Within AM05, cubic perovskite PbSnO<sub>3</sub> is found to have a unit cell volume of 67.53 Å³, a number of formula units Z of 1 and a volume per atom of 13.51 Å³.

Li<sub>2</sub>Ba (P6<sub>3</sub>/mmc, no. 194) was studied in DFT-r2SCAN, where its cell volume (12 atoms) equals 425.8 Å³ and its volume per atom equals 35.48 Å³.

Within SCAN+rVV10, hexagonal CoNiP (P-62m, no. 189) is found to have a unit cell volume (9 atoms) of 93.45 Å³.

MnPdGa (P-62m, no. 189) was studied in DFT-PBE, where its unit cell volume (Z = 3) equals 136.4 Å³.